Simulation summary

Zn6Ca12Sr (Im-3) by r2SCAN → imaginary part of the interband dielectric function at 3 eV 1.9, imaginary part of the interband dielectric function at 5 eV 3.4
AlRuU (P-62m) by r2SCAN → imaginary part of the interband dielectric function at 0.5 eV 92, imaginary part of the interband dielectric function at 0.75 eV 60, imaginary part of the interband dielectric function at 1 eV 48, imaginary part of the interband dielectric function at 1.25 eV 36, imaginary part of the interband dielectric function at 1.5 eV 29, imaginary part of the interband dielectric function at 2 eV 27
Fe2V3 (P4/mmm) by r2SCAN → imaginary part of the interband dielectric function at 0.5 eV 86, imaginary part of the interband dielectric function at 0.75 eV 53, imaginary part of the interband dielectric function at 1 eV 37, imaginary part of the interband dielectric function at 1.25 eV 32, imaginary part of the interband dielectric function at 1.5 eV 27, imaginary part of the interband dielectric function at 2 eV 21
AuCu3Sr4 (Pmm2) by r2SCAN → imaginary part of the interband dielectric function at 3 eV 4.9, imaginary part of the interband dielectric function at 5 eV 2.5